Simulation summary

CoNi3Se2S2 (Cmm2) was studied in r2SCAN, where its total magnetization equals 1.54 μB per formula unit. CuNa$_2$BN$_2$ (I4/mmm) was studied in HSE06, where its total magnetization equals 0.00 μB per formula unit. Within BEEF-vdW, C15 Fe$_2$Y (Fd-3m) is found to have a total magnetization of 3.58 μB per formula unit. CaThP$_2$O$_8$ (Pmmn) was studied in r2SCAN, where its total magnetization equals 0.00 μB per formula unit. D03 Mg$_3$Pr was studied in r2SCAN (remark: 4f moments left out), where its total magnetization equals 0.00 μB per formula unit. VMn$_2$O$_4$ (C2/m) was studied in r2SCAN (remark: not the ground state), where its total magnetization equals 11.00 μB per formula unit. InIrSc$_2$ (P4/mmm) was studied in r2SCAN, where its total magnetization equals 0.00 μB per formula unit. NaSbTeO$_6$ (Imma) was studied in r2SCAN, where its total magnetization equals 0.00 μB per formula unit. Within PBEsol, IrLaP (P2$_1$3) is found to have a total magnetization of 0.00 μB per formula unit. MnB$_2$O$_4$ (C2/c) was studied in r2SCAN+U, where its total magnetization equals 0.00 μB per formula unit. AlRuBiLaO$_6$ (R3) was studied in WC (remark: another spin order may be lower), where its total magnetization equals 0.88 μB per formula unit. GaTh$_2$LaAs$_2$ (Imm2) was studied in r2SCAN, where its total magnetization equals 0.00 μB per formula unit. Fe$_2$B$_2$O$_5$ (P-1) was studied in revPBE+D3 (remark: D3 may have made this false; in its own antiferromagnetic order), where its total magnetization equals 0.00 μB per formula unit. Within r2SCAN, BaSb$_2$Xe$_5$F$_{22}$ (Fmmm) is found to have a total magnetization of 0.00 μB per formula unit. Within r2SCAN+U, Pd$_2$NiF$_6$ (P2$_1$) is found to have a total magnetization of 0.00 μB per formula unit. Within PBE+U, Zn$_3$Co$_3$FeO$_8$ (C2/m) (remark: another spin order may be lower) is found to have a total magnetization of 2.13 μB per formula unit. Cd$_2$Ge$_7$O$_{16}$ (P-4b2) was studied in HSE06, where its total magnetization equals 0.00 μB per formula unit. Within HSE06+D3, MoOF$_3$ (Cmcm) (remark: the magnetic order is undecided) is found to have a total magnetization of 0.00 μB per formula unit. Within r2SCAN+U, PaCoAgO$_4$ (Imma) is found to have a total magnetization of 0.00 μB per formula unit. Co2Ni (P-3m1) was studied in vdW-DF2, where its total magnetization equals 3.88 μB per formula unit. Fe3AlC (R-3m) was studied in r2SCAN, where its total magnetization equals 0.00 μB per formula unit. Within r2SCAN+rVV10, PdK$_2$I$_4$ (P4/mmm) is found to have a total magnetization of 0.00 μB per formula unit. IrHfSi (Pnma) was studied in PBE, where its total magnetization equals 0.00 μB per formula unit. BiMnS$_2$Cl (Pnma) was studied in HSE06 (remark: not the ground state), where its total magnetization equals 5.0 μB per formula unit.